DFT results

P63/mmc AuSn(10-11) on P42/nmc HfO2(101) was studied in r2SCAN+rVV10 with HSE06 band edges (remark: this method failed a lab check: a barrier's change between two metals on one substrate), where its electron barrier equals 2.32 eV and its hole barrier equals 3.99 eV.

Within r2SCAN+rVV10 with HSE06 band edges, Ag(110) (Fm-3m) on LaNbO₄(010) (C2/c) (remark: this method failed a lab check: a barrier's change between two metals on one substrate) is found to have an electron barrier of 0.902 eV and a hole barrier of 4.36 eV.